First-principles data

compound & space group & functional & main EELS peak energy (TDDFT) [eV] \\
\hline
B$_2$C$_4$W$_5$ & No. 194 & time-dependent r2SCAN & 27.6 \\